When RhSbO4 [Cmmm] is calculated with r²SCAN, the interband ε2 (3 eV) is 2.2 and the interband ε2 (5 eV) is 7.1.
We ran r2SCAN+U on NiPbTeO₆ [No. 163] and found that its volume is 12 Å³/atom.